Within r²SCAN+rVV10, SrAg2ZrCl8 in P-1 is found to have a me* at 10° from c of 1.5 m_0, a me* at 11° from b of 2.7 m_0 and an electron mass in a direction 2° away from the perpendicular to the b–c plane of 14 m_0.
The (110) surface of MgHfZrAg in P4mm (8.9 Å film) was studied in r²SCAN, where its mean nearest-neighbor separation equals 2.878 Å, its slab thickness d between the centres of the outermost atoms equals 6.827 Å and its shortest interatomic distance equals 2.755 Å.